Calculated properties

Eu1 H1 I1 (No. 129) by r2SCAN with spin–orbit coupling => orbital contribution to the I magnetic moment with spins oriented along the a axis 0.003 Bohr magnetons